Calculated properties

compound & functional & degree of elongation of the equilibrium particle shape & flatness of the minimum-surface-energy crystal shape & area-averaged γ of the equilibrium crystal shape (ECS) [J m⁻²] & energy of formation of a 5 nm nanocrystal [eV/atom] & ECS sphericity \\
\hline
ι-Ce7O12 & r2SCAN & 1 & 1.09 & 0.83 & -3.637 & 0.86 \\